Simulation summary

tetragonal Ge3V5 (space group P4/mmm) by DFT-r2SCAN (remark: the magnetic order is undecided) -> net magnetic moment 0.71 μB/formula unit
rhombohedral NaS2Yb (space group R-3m) by rVV10 -> net magnetic moment 0.8 μB/formula unit
monoclinic Cl2Ga2SeTe (space group P21) by DFT-r2SCAN -> net magnetic moment 0.00 μB/formula unit
orthorhombic CuMoSi2 (space group Immm) by DFT-r2SCAN -> net magnetic moment 0.00 μB/formula unit
KAu4In6 (space group P-6m2) by DFT-r2SCAN -> net magnetic moment 0.00 μB/formula unit
Cs2Sr(N3)4 (space group Cmcm) by DFT-r2SCAN -> net magnetic moment 0.00 μB/formula unit
orthorhombic Mg2Zn (space group Cmcm) by DFT-r2SCAN -> net magnetic moment 0.00 μB/formula unit
tetragonal Ge2LiNi4 (space group P42/mnm) by DFT-r2SCAN -> net magnetic moment 0.00 μB/formula unit
tetragonal permanganate of potash (space group I-42m) by DFT-PBE -> net magnetic moment 0.00 μB/formula unit
trigonal C7K2N (space group P3m1) by DFT-r2SCAN -> net magnetic moment 0.00 μB/formula unit
rhombohedral CaHf2O6Sr (space group R3) by r²SCAN+rVV10 -> net magnetic moment 0.00 μB/formula unit
monoclinic C2Sc2W (space group C2/m) by DFT-r2SCAN (remark: the magnetic order is undecided) -> net magnetic moment 0.33 μB/formula unit
orthorhombic BIrMn (space group Amm2) by DFT-r2SCAN -> net magnetic moment 0.42 μB/formula unit
BaHgS2 (space group C2/m) by DFT-PBEsol -> net magnetic moment 0.00 μB/formula unit
tetragonal Cu2O3Zn2 (space group P42/nmc) by DFT-r2SCAN -> net magnetic moment 0.00 μB/formula unit
Ti3VS4 (space group P-3m1) by r²SCAN+D4 -> net magnetic moment 0.00 μB/formula unit
cubic AlCo2Cr (space group Fm-3m) by PBEsol+SOC -> net magnetic moment 3.00 μB/formula unit
orthorhombic CdHNaO2 (space group Cmcm) by r²SCAN+rVV10 -> net magnetic moment 0.00 μB/formula unit
tetragonal MnNi6Pd (space group P4/mmm) by vdW-DF-C09 (remark: another spin order may be lower) -> net magnetic moment 6.26 μB/formula unit
CoCu3 (space group Cmmm) by AM05 (remark: another spin order may be lower) -> net magnetic moment 1.42 μB/formula unit
zinc blende manganese monotelluride by DFT-PBEsol (remark: other calculations of this phase find no net moment) -> net magnetic moment 4.88 μB/formula unit
orthorhombic BaCu2Se2 (space group Pnma) by DFT-HSE06 -> net magnetic moment 0.00 μB/formula unit
MgHfN2 (space group I41/amd) by r²SCAN+rVV10 -> net magnetic moment 0.00 μB/formula unit
tetragonal LaNi2P2 (space group I4/mmm) by DFT-PBEsol -> net magnetic moment 0.00 μB/formula unit